Within r2SCAN with HSE06 band edges, the C_O defect in KTP-type KGeO₅P (4a position with (x, y, z) = (0.11, 0.81, 0.53)) is found to have a trap level Et − Ev (2+/1+) of 2.01 eV, a trap depth Ec − Et (2+/1+) of 3.63 eV, a trap level Et − Ev (1-/2-) of 4.94 eV and a trap depth Ec − Et (1-/2-) of 0.70 eV.
Al₈Ni₄Mg (I4/mmm) was studied in r2SCAN, where its volume per atom equals 13.8 Å3/atom.
Within r2SCAN+rVV10, BiMnK (P4/nmm) is found to have a vibrational free energy at 50 K of 19 meV atom⁻¹, a vibrational free energy at 100 K of 12 meV atom⁻¹, a vibrational free energy at 200 K of -16 meV atom⁻¹, a vibrational free energy at 298 K of -56 meV atom⁻¹, a vibrational free energy at 600 K of -223 meV atom⁻¹ and a vibrational free energy at 1000 K of -505 meV atom⁻¹.
Within r2SCAN+rVV10, CsHoS2 (P63/mmc) is found to have an in-plane electron effective mass m*ab of 0.46 m0 and an effective electron mass in the c direction of 0.54 m0.
Within r2SCAN+rVV10, AlBaCl₅ (C2/c) is found to have an electron m* (∥ b) of 0.47 m0, a conduction-band effective mass at 15° from the c axis of 0.52 m0 and a CB effective mass me* at 15° from the a* direction of 0.58 m0.
SnTi₂Hf (Pmmm) was studied in r2SCAN, where its DOS near EF (about ±0.2 eV) equals 0.986 states/eV per atom, its mean Fermi speed equals 2.868 10⁵ m/s, its isotropically averaged Drude plasma energy equals 3.776 eV and its direction-averaged ρλ equals 12.65 10⁻¹⁶ Ω m².
Within r2SCAN shifted to the HSE06 gap, K₃AsO₃S (R3c) is found to have a direct absorption edge (α = 1 μm⁻¹) of 5.00 eV, a calculated absorption onset energy minus bandgap of 0.25 eV, a direct absorption edge (α = 10 μm⁻¹) of 5.75 eV, a 589 nm absorption coefficient due to k-conserving transitions of 0.00 per μm and a limiting efficiency of a 0.5-micrometre-thick solar cell based on the direct absorption spectrum of 0.0 %.
Within r2SCAN, BaBe₂B₂O₆ (Fddd) is found to have a Ba-projected mean phonon frequency of 92 cm⁻¹, a Be-projected mean phonon frequency of 679 cm⁻¹, a B-projected mean phonon frequency of 928 cm⁻¹ and an O-projected mean phonon frequency of 524 cm⁻¹.
AlGaNP (P3m1) (under 3 GPa pressure) was studied in PBEsol, where its lowest ω_opt(Γ) (< 0 if imaginary) equals 106.5 cm⁻¹.
Within r2SCAN, ZrTiO4 (P2/c) is found to have an energy above the convex hull of 5 meV atom⁻¹, a cohesive energy of the solid of 7.15 eV per atom and a ρ of 5.30 g/cm^3. Experimentally, ZrTiO4 (orthorhombic, Pbcn) has a density of 5.15 g/cm³ (theoretical density from unit cell).
CuPtRh (P3m1) was studied in r2SCAN, where its Rh-projected spin moment magnitude from a calculation with spin-orbit coupling equals 0.32 Bohr magnetons and its total spin magnetic moment with spin-orbit coupling equals 0.37 μB per formula unit.
MgIrAl (P-62m) was studied in r2SCAN, where its interband ε2 at 0.5 eV equals 69, its interband ε2 at 0.75 eV equals 49, its interband ε2 at 1 eV equals 37, its interband ε2 at 1.25 eV equals 38, its interband ε2 at 1.5 eV equals 33 and its interband ε2 at 2 eV equals 23.
Within r2SCAN+rVV10, corrected for spin-orbit coupling, Ta₂Tl₄S₁₁ (P-1) is found to have an E_form of -0.63 eV per atom.
Within r2SCAN, Zn₂Co₁₂P₇ (P-6) is found to have a Bader volume averaged over Co sites of 10.0 Å3, a Bader volume averaged over Zn sites of 11.3 Å3 and a Bader volume averaged over P sites of 12.9 Å3.
substitutional In on the Si site at the ZrSi₂(010)/Si(001) interface (incorporated dose: 1.69x10^14 at/cm2) was studied in r2SCAN (remark: an idealized interface; this method failed its lab check), where its electron Schottky barrier height equals 0.30 eV and its hole barrier height equals 0.48 eV.
Within r2SCAN, Fe₂TbB₂ (I4/mmm) is found to have a mean on-site interatomic force constant (IFC) for Tb of 136 N/m, a mean on-site interatomic force constant (IFC) for Fe of 250 N/m and a mean on-site interatomic force constant (IFC) for B of 144 N/m.
Sr2ScCrAsO3 (P4/nmm) was studied in HSE06, where its calculated electronic band gap equals 0.00 eV.
GaZn₂CuTe₄ (I-42m) was studied in HSE06+D3, where its calculated electronic band gap equals 1.87 eV.
Within r2SCAN, IrTa₆Sb (Pm-3) is found to have a Ta-site Vzz of 19.1 ×10²¹ V/m², a Ta quadrupolar asymmetry parameter ηQ of 0.63, an unsigned quadrupole coupling constant (QCC) of Ta of 1467 MHz, a highest ν_NQR(Ta) of 301 MHz, an Ir-site Vzz of 0.00 ×10²¹ V/m² and a Sb-site Vzz of 0.00 ×10²¹ V/m².
Within HSE06 with spin–orbit coupling, Ga0.3125In0.6875P/AlSb0.3125As0.6875, strained to AlSb0.3125As0.6875 (001) is found to have a CBO (AlSb0.3125As0.6875 relative to Ga0.3125In0.6875P) of 0.409 eV, a VBO (Ga0.3125In0.6875P relative to AlSb0.3125As0.6875) of -0.284 eV, a calculated Eg(In₀.₆₈₇₅Ga₀.₃₁₂₅P) of 1.474 eV and a calculated Eg(AlAs₀.₆₈₇₅Sb₀.₃₁₂₅) of 1.599 eV.
Mg on Hf's site next to W on Hf's site in HfZrO4 (Pc) (an ordered alloy) was studied in HSE06 (remark: some electrons of Mg_Hf–W_Hf(-6) may be the host's own; Mg_Hf–W_Hf(-6) may not be converged; some electrons of W_Hf(-6) may be the host's own; W_Hf(-6) may not be converged; the host may rearrange around W_Hf(-6)), where its binding energy for Fermi level at the conduction band minimum (energy cost of separating the pair) equals -0.96 eV.
Zn₂BeMgO₄ (P3m1) was studied in SevenNet-0 (machine-learned potential), where its lowest ω_opt(Γ) (< 0 if imaginary) equals 72.83 cm⁻¹.
GaIn₅Ag₆ (Immm) was studied in r2SCAN, where its E_form equals 0.03 eV per atom.
In₅N₂As₂Sb (Cm) was studied in PET-MAD-S 1.6 (machine-learned potential), where its volume per atom equals 23.3 Å3/atom.